First-principles data

## CoPt3 (Pm-3m)
DFT (PBEsol) results
net moment: 2.77 μB/formula unit

## FeAsO<sub>4</sub> (No. 113)
r²SCAN+U results
net moment: 0.00 μB/formula unit